According to r2SCAN+U, FeAlTiO₅ (Cmc2₁, No. 36) has a magnetic moment per formula unit of 0.00 μB.

According to r2SCAN, KNiV₃O₉ (R3, No. 146) (remark: another spin order may be lower) has a total spin moment per formula unit of 1.99 μB.

According to LDA, Fe5Ru4Si3 (Imm2) (remark: another spin order may be lower) has a magnetic moment of 11.56 μB/formula unit.

At the r2SCAN+D3 level, (H3O)SiH3F2 (P1) shows a total magnetic moment per formula unit of 0.00 μB.

According to r2SCAN, Mg₆SiO₈ (Fm-3m, No. 225) has a net moment per formula unit of 0.00 μB.

At the r2SCAN+U level, Sr₃NiO₄ (C2/m, No. 12) shows a total magnetic moment of 0.00 μB/formula unit.

At the r2SCAN level, Sc2FeNiC (P4/mmm) shows a net magnetic moment of 0.00 μB per formula unit.

At the HSE06 level, UFe₄Al₈ (I4/mmm, No. 139) shows a total magnetic moment per formula unit of 10.24 μ_B.

At the r2SCAN level, Mn5Au (P-62m) (remark: doubtful; another spin order may be lower) shows a magnetic moment of 3.73 μB/formula unit.

According to PBEsol, Sr₂CaRuO₆ (I4/m, No. 87) (remark: other calculations of this phase find no net moment) has a magnetic moment per formula unit of 1.97 μB.

According to r2SCAN+rVV10, Ba₂C₆As (P-3m1, No. 164) has a total magnetic moment per formula unit of 0.00 μ_B.

According to LDA, Mn4SeTe3 (Pmm2) has a total magnetic moment of 0.00 μB per formula unit.

According to r2SCAN, Cu₆Ag (Immm, No. 71) has a total magnetic moment of 0.00 μB per formula unit.

According to r2SCAN, Mn₃Fe₃Ga₂ (C2/m, No. 12) (remark: another spin order may be lower) has a net moment per formula unit of 12.79 μB.

At the r2SCAN level, La₂Ni₅Cu₁₂ (R-3m, No. 166) shows a magnetic moment of 0.91 μB per formula unit.

At the r2SCAN level, Be7HgPo4Te4 (C2) shows a total spin moment per formula unit of 0.00 μB.

At the r2SCAN level, Ti3Al (P63/mmc) shows a net moment per formula unit of 0.00 μB.

According to r2SCAN, Sc₂HfO₅ (P-1, No. 2) has a net moment per formula unit of 0.00 μB.

According to r2SCAN, Ca₃Co₂O₆ (C2/m, No. 12) has a magnetic moment per formula unit of 0.00 μB.

At the r2SCAN+rVV10 level, breithauptite (NiSb) shows a net magnetic moment of 0.00 μB/formula unit.

According to r2SCAN, Sr₄Ag₃Cd (Pmm2, No. 25) has a magnetic moment of 0.00 μB per formula unit.

According to r2SCAN, TmSbO₄ (P-1, No. 2) (remark: 4f moments left out) has a magnetic moment of 0.00 μB per formula unit.

According to PBEsol, HfCoNiSi₂ (I-4m2, No. 119) has a magnetic moment per formula unit of 0.43 μB.

At the PBE level, LaFePtGa₂ (I-4m2, No. 119) (remark: another spin order may be lower) shows a total magnetic moment of 2.33 μB/formula unit.

According to r2SCAN, Bi₂MnScO₆ (P-1, No. 2) has a net moment of 0.00 μB/formula unit.

At the r2SCAN level, Li3Mg2Be2Al3S10 (I-42d) shows a total magnetic moment per formula unit of 0.00 μB.

At the PBEsol level, Sr₂ScMnO₅F (Pmmm, No. 47) (remark: not the ground state) shows a magnetic moment per formula unit of 3.0 μB.

According to r2SCAN+rVV10, BaGa₄O₇ (C2/c, No. 15) has a total spin moment of 0.00 μB per formula unit.

At the PBEsol+SOC level, Nb₂Mn₃Ge (P6₃/mmc, No. 194) (remark: other calculations of this phase find no net moment) shows a magnetic moment per formula unit of 3.05 μB.

At the r2SCAN level, Li7CoN4 (P42/nmc) shows a magnetic moment per formula unit of 0.00 μB.

According to r2SCAN+U, Sr₉YV₆O₂₆ (Pm, No. 6) (remark: the magnetic order is undecided) has a total spin moment per formula unit of 1.00 μB.

At the optB86b-vdW level, Mn₂CuC (R-3m, No. 166) (remark: another spin order may be lower) shows a net magnetic moment of 4.80 μB per formula unit.